Computed values

According to DFT (r2SCAN), triclinic KMnBr$_{4}$ in P$\bar{1}$, No. 2 has a conduction band edge spin splitting of 1.46 eV.